{"compound": "L12 AgPt₃", "method": "PBE", "unit cell volume [Å³]": 64.06, "number of atoms in the cell": 4, "volume per atom [Å³]": 16.02}
{"compound": "Li4Ni3Ti3Nb2O16", "space_group": "P1", "method": "r²SCAN+U", "unit cell volume [Å³]": 301.6, "number of atoms in the cell": 28, "volume per atom [Å³]": 10.77}
{"compound": "triclinic CH₂N₄", "space_group": "P1", "method": "HSE06+D3(BJ)", "cell volume (Z = 1) [Å³]": 73.14}
{"compound": "tetragonal Ag₂AuMnS₄", "space_group": "I4̄2m", "method": "PBEsol", "unit-cell volume [Å³]": 327.0, "number of formula units Z": 2}
{"compound": "monoclinic BeCd₂MgS₂Se₂", "space_group": "Pm", "method": "PET-OMat-S (machine-learned potential)", "volume of the unit cell (8 atoms) [Å³]": 190.8}
{"compound": "cubic ReRuTa₂", "space_group": "Fm3̄m", "method": "PBE", "volume of the unit cell (Z = 4) [Å³]": 259.1}
{"compound": "HfSb2", "space_group": "Pnma", "method": "PBEsol", "volume of the conventional unit cell (12 atoms) [Å³]": 277.8, "volume per atom [Å³]": 23.15}
{"compound": "monoclinic Bi₂SeTe₂", "space_group": "C2/m", "method": "PET-OMAD-S+D3(BJ) (machine-learned potential)", "volume of the unit cell [Å³]": 298.2, "number of formula units Z": 2}
{"compound": "monoclinic Al₂Se₅Zn₂", "space_group": "P2₁", "method": "r2SCAN", "conventional cell volume (Z = 2) [Å³]": 433.3}
{"compound": "rhombohedral ClCu₃S₃Te", "space_group": "R3m", "method": "r2SCAN", "volume of the unit cell (hexagonal axes) [Å³]": 480.2, "number of formula units Z": 3}
{"compound": "hexagonal PW", "space_group": "P6̄m2", "method": "LDA", "unit cell volume (Z = 1) [Å³]": 28.09}
{"compound": "AlB6N7", "space_group": "Fmm2", "method": "SevenNet-l3i5+D3(BJ) (machine-learned potential)", "cell volume V [Å³]": 547.9, "number of atoms in the cell": 56, "volume per atom [Å³]": 9.784}
{"compound": "orthorhombic Cu₂Mg₂O₅Zn", "space_group": "Imm2", "method": "PBEsol", "unit cell volume [Å³]": 232.1, "number of atoms in the cell": 20, "volume per atom [Å³]": 11.60}
{"compound": "orthorhombic LaRh₂Si₂", "space_group": "Fmmm", "method": "PBEsol", "unit cell volume [Å³]": 342.6, "number of formula units Z": 4}
{"compound": "monoclinic Br₂ClCs₂IPd", "space_group": "Pm", "method": "r2SCAN", "volume of the unit cell (7 atoms) [Å³]": 300.3, "volume per atom [Å³]": 42.90}
{"compound": "triclinic N₉Ta₃Ti₅", "space_group": "P1", "method": "r2SCAN", "unit cell volume [Å³]": 174.2, "number of formula units Z": 1, "volume per atom [Å³]": 10.25}